Computed values

Formula & Symmetry & Theory & Result \\
\hline
BaBe(AsO4)F & Cc & r2SCAN & quadrupole coupling size (Be) 0.058 MHz; highest NQR line (Be) 0.029 MHz; field gradient Vzz (As) -3.98 ×10²¹ V/m²; field gradient's asymmetry (As) 0.09; quadrupole coupling size (As) 29.9 MHz; highest NQR line (As) 15.0 MHz \\
Ga4CaSr2 & Immm, No. 71 & r2SCAN & quadrupole coupling size (Ca) 0.343 MHz; highest NQR line (Ca) 0.069 MHz \\
C22H28N2O2S2 & C2, No. 5 & r2SCAN+rVV10 & quadrupole coupling size (N) 5.89 MHz; highest NQR line (N) 4.53 MHz; field gradient Vzz (S) -27.1 ×10²¹ V/m²; field gradient's asymmetry (S) 0.71; quadrupole coupling size (S) 45.4 MHz; highest NQR line (S) 24.5 MHz \\
IrNiLa2B2N2 & P-4m2, No. 115 & r2SCAN & quadrupole coupling size (Ni) 12.5 MHz; highest NQR line (Ni) 6.26 MHz; field gradient's asymmetry (B) 0.42 \\
AlCa2Ba & P4mm, No. 99 & r2SCAN & quadrupole coupling size (Al) 3.87 MHz; highest NQR line (Al) 1.16 MHz \\
MoCaSr2O6 & C2/m, No. 12 & r2SCAN & quadrupole coupling size (Ca) 1.40 MHz; highest NQR line (Ca) 0.299 MHz; field gradient Vzz (Mo) 1.34 ×10²¹ V/m²; field gradient's asymmetry (Mo) 0.75; quadrupole coupling size (Mo) 0.710 MHz; highest NQR line (Mo) 0.196 MHz \\
ZrAgRbBr6 & P-31c, No. 163 & r2SCAN+rVV10 & quadrupole coupling size (Br) 94.1 MHz; highest NQR line (Br) 48.8 MHz \\
GaZn2Ti5 & I4/mmm, No. 139 & r2SCAN & quadrupole coupling size (Ga) 4.61 MHz; highest NQR line (Ga) 2.30 MHz \\
KFeInH6 & P312 & r2SCAN & quadrupole coupling size (H) 0.073 MHz; highest NQR line (H) 0.062 MHz \\
PdNi2Mg8 & C2/m, No. 12 & r2SCAN & quadrupole coupling size (Pd) 31.0 MHz; highest NQR line (Pd) 8.43 MHz \\
C7H7CoNO6 & C2/c, No. 15 & r2SCAN+rVV10 & quadrupole coupling size (Co) 121 MHz; highest NQR line (Co) 25.6 MHz \\
Sc2ZrFe4Si4 & Immm & r2SCAN & quadrupole coupling size (Zr) 11.3 MHz; highest NQR line (Zr) 3.25 MHz; field gradient Vzz (Fe) -5.15 ×10²¹ V/m²; field gradient's asymmetry (Fe) 0.38 \\
C14H8Cl4N2OS & P-1 & r2SCAN+rVV10 & quadrupole coupling size (S) 29.5 MHz; highest NQR line (S) 14.8 MHz \\
BaAc2BeS5 & I4/mcm & r2SCAN & quadrupole coupling size (Be) 0.096 MHz; highest NQR line (Be) 0.048 MHz; field gradient Vzz (Ac) -10.8 ×10²¹ V/m²; field gradient's asymmetry (Ac) 0.75 \\
PuCaCs2Cl6 & Fm-3m, No. 225 & r2SCAN+U & quadrupole coupling size (Ca) 0.067 MHz; highest NQR line (Ca) 0.014 MHz; field gradient Vzz (Cl) 2.83 ×10²¹ V/m²; field gradient's asymmetry (Cl) 0.07; quadrupole coupling size (Cl) 5.58 MHz; highest NQR line (Cl) 2.79 MHz \\
Sn6NiCo & C2/m, No. 12 & r2SCAN & quadrupole coupling size (Ni) 5.39 MHz; highest NQR line (Ni) 2.70 MHz \\